Simulation summary

Crystal; Space group; Functional; Ca-3d N(EF) per eV per Ca atom; Rh-4d N(EF) per eV per Rh atom; Ag-4d N(EF) per eV per Ag atom
Ca6RhAg5; Cmmm; r²SCAN; 0.62; 0.25; 0.024